Computed values

GeSb4S7 (P21/m), electrons | r2SCAN with spin–orbit coupling | thermopower S with 1e+18 carriers/cm³ at 900 K -588 uV/K | thermopower S with 1e+19 carriers/cm³ at 900 K -394 uV/K | thermopower S with 1e+20 carriers/cm³ at 900 K -204 uV/K | thermopower S with 1e+21 carriers/cm³ at 900 K -69 uV/K
CsLiMoO4 (F-43m), holes | r2SCAN with spin–orbit coupling | thermopower S with 1e+18 carriers/cm³ at 900 K 888 uV/K | thermopower S with 1e+19 carriers/cm³ at 900 K 689 uV/K | thermopower S with 1e+20 carriers/cm³ at 900 K 491 uV/K | thermopower S with 1e+21 carriers/cm³ at 900 K 291 uV/K
barium calcium zinc phosphide (BaCaZnP2) (No. 36), holes | r2SCAN with spin–orbit coupling (remark: The undoped crystal's own electrons and holes change the coefficient by 10 μV/K or more up to 10¹⁸ per cm³ at 900 K, and the second set's often at heavier doping and lower temperature too. Those values hang on the gap, and on giving electrons and holes the same relaxation time. r2SCAN usually makes a gap too narrow. HSE06 gives these bands a gap of 1.18 eV) | thermopower S with 1e+18 carriers/cm³ at 900 K 439 uV/K | thermopower S with 1e+19 carriers/cm³ at 900 K 466 uV/K | thermopower S with 1e+20 carriers/cm³ at 900 K 275 uV/K | thermopower S with 1e+21 carriers/cm³ at 900 K 106 uV/K
lanthanum bismuth oxide (LaBiO3) (No. 62), n-type conduction | r2SCAN with spin–orbit coupling | thermopower S with 1e+18 carriers/cm³ at 900 K -789 uV/K | thermopower S with 1e+19 carriers/cm³ at 900 K -591 uV/K | thermopower S with 1e+20 carriers/cm³ at 900 K -392 uV/K | thermopower S with 1e+21 carriers/cm³ at 900 K -192 uV/K
K3Y(BO3)2 (No. 58), n-type conduction | r2SCAN with spin–orbit coupling | thermopower S with 1e+18 carriers/cm³ at 900 K -567 uV/K | thermopower S with 1e+19 carriers/cm³ at 900 K -370 uV/K | thermopower S with 1e+20 carriers/cm³ at 900 K -183 uV/K
AlSiCN (P3m1), holes | r2SCAN with spin–orbit coupling | thermopower S with 1e+18 carriers/cm³ at 900 K 742 uV/K | thermopower S with 1e+19 carriers/cm³ at 900 K 544 uV/K | thermopower S with 1e+20 carriers/cm³ at 900 K 346 uV/K | thermopower S with 1e+21 carriers/cm³ at 900 K 158 uV/K
tetragonal ruthenium sesquisilicide (No. 116), n-type conduction | HSE06 with spin–orbit coupling | thermopower S with 1e+18 carriers/cm³ at 900 K -304 uV/K | thermopower S with 1e+19 carriers/cm³ at 900 K -503 uV/K | thermopower S with 1e+20 carriers/cm³ at 900 K -315 uV/K | thermopower S with 1e+21 carriers/cm³ at 900 K -136 uV/K
barium hafnium selenide (Ba3Hf2Se7) (No. 139), n-type conduction | HSE06 with spin–orbit coupling | thermopower S with 1e+18 carriers/cm³ at 900 K -510 uV/K | thermopower S with 1e+19 carriers/cm³ at 900 K -337 uV/K | thermopower S with 1e+20 carriers/cm³ at 900 K -150 uV/K
BaGe2S5 (Fd-3m), holes | r2SCAN with spin–orbit coupling | thermopower S with 1e+18 carriers/cm³ at 900 K 749 uV/K | thermopower S with 1e+19 carriers/cm³ at 900 K 551 uV/K | thermopower S with 1e+20 carriers/cm³ at 900 K 353 uV/K | thermopower S with 1e+21 carriers/cm³ at 900 K 163 uV/K
2H-silver indium oxide, n-type conduction | r2SCAN with spin–orbit coupling (remark: The undoped crystal's own electrons and holes change the coefficient by 10 μV/K or more up to 10¹⁹ per cm³ at 900 K, and the second set's often at heavier doping and lower temperature too. Those values hang on the gap, and on giving electrons and holes the same relaxation time. r2SCAN usually makes a gap too narrow. HSE06 gives these bands a gap of 1.64 eV) | thermopower S with 1e+18 carriers/cm³ at 900 K -274 uV/K | thermopower S with 1e+19 carriers/cm³ at 900 K -287 uV/K | thermopower S with 1e+20 carriers/cm³ at 900 K -129 uV/K
Rb2SnO2 (P212121), electrons | r2SCAN with spin–orbit coupling | thermopower S with 1e+18 carriers/cm³ at 900 K -728 uV/K | thermopower S with 1e+19 carriers/cm³ at 900 K -530 uV/K | thermopower S with 1e+20 carriers/cm³ at 900 K -333 uV/K | thermopower S with 1e+21 carriers/cm³ at 900 K -142 uV/K
MgNb2O6 (magnesium niobate) (No. 12), holes | HSE06 with spin–orbit coupling | thermopower S with 1e+18 carriers/cm³ at 900 K 870 uV/K | thermopower S with 1e+19 carriers/cm³ at 900 K 671 uV/K | thermopower S with 1e+20 carriers/cm³ at 900 K 473 uV/K | thermopower S with 1e+21 carriers/cm³ at 900 K 277 uV/K